DFT results

PET-OMat-S (machine-learned potential) run on Au8Sn (I4/mmm, tetragonal) finished: isotropic shear modulus μ (Hill approximation) = 6.19 GPa, E_VRH = 18.23 GPa, elastic constant C11 = 133.2 GPa, elastic constant C12 = 107.8 GPa, elastic constant C13 = 110.0 GPa, elastic constant C33 = 124.2 GPa
PET-OMat-S (machine-learned potential) run on HfZr2WN4 (P2/m, monoclinic) finished: isotropic shear modulus μ (Hill approximation) = 106.2 GPa, E_VRH = 282.1 GPa, Poisson's ratio (Voigt–Reuss–Hill average) = 0.328, polycrystalline P-wave velocity = 6.176 km s⁻¹, aggregate shear-wave velocity VS = 3.127 km s⁻¹, Debye temperature ΘD from the average sound velocity = 462.6 K